Crystal  Space group  Theory  Result
Co2 P1 Sn1  Pmmn  DFT (r2SCAN)  elastic constant (C44) 77.3 GPa; elastic constant (C55) 82.8 GPa; elastic constant (C66) 115 GPa
Ca3 Ge1 S4  Pmm2  DFT (r2SCAN)  elastic constant (C11) 114 GPa; elastic constant (C12) 21.9 GPa; elastic constant (C13) 44.8 GPa; elastic constant (C22) 132 GPa; elastic constant (C23) 19.8 GPa; elastic constant (C33) 104 GPa